Calculated properties

Within r2SCAN, Nb2ZnAl3 (space group P63/mmc) is found to have a states at the Fermi level per eV per atom of its element (Nb 4d) of 0.64, a states at the Fermi level per eV per atom of its element (Zn 3d) of 0.009 and a states at the Fermi level per eV per atom of its element (Al 3p) of 0.097.

Within r2SCAN, CaMg4Ag (space group Pmma) is found to have a states at the Fermi level per eV per atom of its element (Ca 3d) of 0.68 and a states at the Fermi level per eV per atom of its element (Ag 4d) of 0.022.

TaW₂Mo₃ (space group P4/mmm) was studied in r2SCAN, where its states at the Fermi level per eV per atom of its element (Ta 5d) equals 0.27, its states at the Fermi level per eV per atom of its element (W 5d) equals 0.22 and its states at the Fermi level per eV per atom of its element (Mo 4d) equals 0.51.

Within r2SCAN, TaPd₂Au₂ (space group C2/m) is found to have a states at the Fermi level per eV per atom of its element (Ta 5d) of 0.73, a states at the Fermi level per eV per atom of its element (Pd 4d) of 0.17 and a states at the Fermi level per eV per atom of its element (Au 5d) of 0.071.

Within r2SCAN+U, Yb₂CuOsO₆ (space group C2/m) is found to have a states at the Fermi level per eV per atom of its element (Yb 5d) of 0.055, a states at the Fermi level per eV per atom of its element (Yb 4f) of 4.72, a states at the Fermi level per eV per atom of its element (Cu 3d) of 0.94, a states at the Fermi level per eV per atom of its element (Os 5d) of 0.44 and a states at the Fermi level per eV per atom of its element (O 2p) of 0.10.

Within r2SCAN, YIrPO (space group P4/nmm) is found to have a states at the Fermi level per eV per atom of its element (Y 4d) of 0.12, a states at the Fermi level per eV per atom of its element (Ir 5d) of 0.27, a states at the Fermi level per eV per atom of its element (P 3p) of 0.29 and a states at the Fermi level per eV per atom of its element (O 2p) of 0.032.

Within r2SCAN+rVV10, K₈CaTe₆ (space group I4̄2m) is found to have a states at the Fermi level per eV per atom of its element (Ca 3d) of 0.072, a states at the Fermi level per eV per atom of its element (Te 5s) of 0.001 and a states at the Fermi level per eV per atom of its element (Te 5p) of 0.65.

Ti₆Mn₅Au (space group Immm) was studied in r2SCAN, where its states at the Fermi level per eV per atom of its element (Ti 3d) equals 0.80, its states at the Fermi level per eV per atom of its element (Mn 3d) equals 0.80 and its states at the Fermi level per eV per atom of its element (Au 5d) equals 0.12.

Within r2SCAN, CaLaPd₁₀ (space group Pmmm) is found to have a states at the Fermi level per eV per atom of its element (Ca 3d) of 0.13, a states at the Fermi level per eV per atom of its element (La 5d) of 0.24, a states at the Fermi level per eV per atom of its element (La 4f) of 0.032 and a states at the Fermi level per eV per atom of its element (Pd 4d) of 1.00.

FeRu₂Ir₉ (space group P4/mmm) was studied in r2SCAN, where its states at the Fermi level per eV per atom of its element (Fe 3d) equals 0.56, its states at the Fermi level per eV per atom of its element (Ru 4d) equals 1.04 and its states at the Fermi level per eV per atom of its element (Ir 5d) equals 0.64.

Within r2SCAN, LaMgNiZn2 (space group Imm2) is found to have a states at the Fermi level per eV per atom of its element (La 5d) of 1.01, a states at the Fermi level per eV per atom of its element (La 4f) of 0.12, a states at the Fermi level per eV per atom of its element (Ni 3d) of 0.48 and a states at the Fermi level per eV per atom of its element (Zn 3d) of 0.008.

Within r2SCAN, Zr₆As₂S (space group C2/m) is found to have a states at the Fermi level per eV per atom of its element (Zr 4d) of 0.94, a states at the Fermi level per eV per atom of its element (As 4s) of 0.018, a states at the Fermi level per eV per atom of its element (As 4p) of 0.077 and a states at the Fermi level per eV per atom of its element (S 3p) of 0.066.

Within r2SCAN, Zr₈C₃ON₄ (space group R3̄m) is found to have a states at the Fermi level per eV per atom of its element (Zr 4d) of 0.42, a states at the Fermi level per eV per atom of its element (C 2p) of 0.096, a states at the Fermi level per eV per atom of its element (O 2p) of 0.082 and a states at the Fermi level per eV per atom of its element (N 2p) of 0.099.

SrNi₃ (space group Pmmn) was studied in r2SCAN, where its states at the Fermi level per eV per atom of its element (Sr 4d) equals 0.18 and its states at the Fermi level per eV per atom of its element (Ni 3d) equals 0.73.

Within r2SCAN, ZrTiB4 (space group Immm) is found to have a states at the Fermi level per eV per atom of its element (Zr 4d) of 0.17, a states at the Fermi level per eV per atom of its element (Ti 3d) of 0.33 and a states at the Fermi level per eV per atom of its element (B 2p) of 0.030.

CrRu3 (space group P63/mmc) was studied in r2SCAN, where its states at the Fermi level per eV per atom of its element (Cr 3d) equals 0.77 and its states at the Fermi level per eV per atom of its element (Ru 4d) equals 0.65.